DFT results

## La$_{2}$PtSi$_{3}$ (#191)
DFT-r2SCAN results
main component V$_{zz}$ of the EFG tensor at Si: 1.86 ×10²¹ V/m²